niobium(IV) oxide (I4_1/a, No. 88) was studied in r2SCAN with spin–orbit coupling, where its valence spin splitting equals 0.00 meV, its valence spin splitting coefficient α equals 0.00 eV Å, its conduction spin splitting equals 0.00 meV and its conduction spin splitting coefficient α equals 0.00 eV Å.
Within r2SCAN with spin–orbit coupling, CaIn2Se4 (I422, No. 97) is found to have a valence spin splitting of 16 meV and a conduction spin splitting of 22 meV.